First-principles data

DFT-LDA predicts that Cl6 Fe1 Tl1 in R3̄, rhombohedral has a magnetic moment of 0.6 μB per atom.

r2SCAN meta-GGA predicts that GaHf3N5 in C2/m (remark: the magnetic order is undecided) has a magnetic moment of 0.0 μB per atom.

r2SCAN meta-GGA gives FeCo6Ni in Fm-3m a magnetic moment of 1.8 μB per atom.

r2SCAN+rVV10 predicts that B1 O6 Sn2 V1 in P2₁/c, monoclinic (remark: the magnetic order is undecided) has a magnetic moment of 0.2 μB per atom.

r2SCAN+rVV10 predicts that ordered CoTe₀.₅Se₁.₅ in C2/m, monoclinic has a magnetic moment of 0.0 μB per atom.

r2SCAN meta-GGA predicts that Co1 Ge1 Sc1 in P6̄2m, hexagonal (remark: the magnetic order is undecided) has a magnetic moment of 0.0 μB per atom.

r2SCAN meta-GGA predicts that Be1 Sc2 Si3 in P6/mmm, hexagonal has a magnetic moment of 0.0 μB per atom.

r2SCAN meta-GGA gives La2 O7 Pa2 in Fd3̄m, cubic a magnetic moment of 0.0 μB per atom.